Computed values

We ran r2SCAN on VTa2B6 (P6/mmm, No. 191) and found that its worst-axis ρ_0λ is 11.1 ×10⁻¹⁶ Ω m² and its spin polarization of the current is -35 %. We ran strained cells' stresses (r²SCAN) on ZnCd2HgSb4 (Pc, No. 7) and found that its longitudinal modulus used as AMSET input is 75 GPa. We ran r2SCAN on MoTa2SnSe3S3 (P6_3, No. 173) and found that its ε_inf is 13.15, its min. optical phonon freq. is 28 cm^-1, its max. Gamma-point phonon frequency (incl. LO/TO splitting) is 380 cm^-1, its largest principal refractive index is 3.83 and its mean Born effective charge Z* of molybdenum is -3.08 e. When interstitial Cu in ScI3 (R-3) is calculated with r²SCAN+rVV10 with HSE06 band edges (remark: further charges may be stable), the ZPL energy for hole capture by the 0 charge state is 2.44 eV, the lattice reorganization energy λ (h⁺ capture, initial q = 0) is 0.39 eV, the average vibrational quantum for hole capture by a center of charge 0 is 22 meV, the lower-bound Huang-Rhys factor for capture of a hole by the defect with charge 0 is 17.9, the classical barrier for nonradiative hole capture in charge state 0 is 2.71 eV and the peak photon energy emitted if hole capture by the 0 charge state is radiative is 2.06 eV. When a-La0.82Al0.18O1.05N0.3 is calculated with r²SCAN with HSE06's shift (remark: a learned potential made the glass), the calculated Tauc gap is 3.336 eV and the n at 633 nm is 2.201. We ran r²SCAN+U on RbCrReO6 (C2) and found that its effective mass of electrons is 5.90 m_0. When Zn2LaSb2 (Cmcm, No. 63) is calculated with r2SCAN, the unscreened plasma energy of the conduction electrons is 4.40 eV, the minimum principal-axis bare plasma energy ħω_p,min is 1.15 eV, the energy of the lowest plasmon mode is 13.90 eV, the solar absorptance at zero transmittance is 42 %, the T_lum (film thickness 10 nm) is 17 % and the bandwidth of hyperbolic dispersion is 0.12 eV. When ScSbTe3 (R3m, No. 160) (temperature: 600, bands: hse06, carriers: holes, doping: 19) is calculated with perturbation theory (r²SCAN), the high-frequency dielectric constant used as input to AMSET is 18.0.